Computed values

Rb<sub>3</sub>As<sub>9</sub>P<sub>2</sub> [Pbcn] / r²SCAN+rVV10 / E<sub>f</sub>: -0.34 eV atom⁻¹
NaLa<sub>3</sub>GeTe<sub>3</sub> [I4<sub>1</sub>32] / r²SCAN+rVV10 / E<sub>f</sub>: -1.57 eV atom⁻¹
Ru<sub>2</sub>O<sub>5</sub> [C2/m] / DFT (LDA) (remark: doubtful: it includes the strain energy of another functional's geometry) / E<sub>f</sub>: -1.21 eV atom⁻¹
Sn<sub>3</sub>PbO<sub>6</sub> [R3] / DFT-PBEsol / E<sub>f</sub>: -1.27 eV atom⁻¹
In2S2BrI [Cm] / r²SCAN+D3(BJ) / E<sub>f</sub>: -0.90 eV atom⁻¹
ScHfAg [C2/m] / DFT-r2SCAN / E<sub>f</sub>: -0.10 eV atom⁻¹
Ta<sub>2</sub>Ti<sub>2</sub>Cu<sub>3</sub> [P3m1] / DFT-PBEsol / E<sub>f</sub>: -0.04 eV atom⁻¹
orthorhombic calcium metagermanate perovskite / DFT-r2SCAN / E<sub>f</sub>: -2.47 eV atom⁻¹; vs lab value: CaGeO3 (triclinic, P-1): formation enthalpy = -1285.3 kJ/mol (298 K)
Ag<sub>15</sub>P<sub>4</sub>S<sub>16</sub>Cl<sub>3</sub> [I-43d] / DFT-r2SCAN / E<sub>f</sub>: -0.33 eV atom⁻¹
Au<sub>3</sub>In [Pm-3m] / DFT-r2SCAN / E<sub>f</sub>: -0.12 eV atom⁻¹
NbPd<sub>3</sub>Te<sub>3</sub> [C2/m] / r²SCAN+rVV10 / E<sub>f</sub>: -0.43 eV atom⁻¹
Sc<sub>5</sub>Sn<sub>3</sub>O [P6<sub>3</sub>/mcm] / r²SCAN+rVV10 / E<sub>f</sub>: -1.36 eV atom⁻¹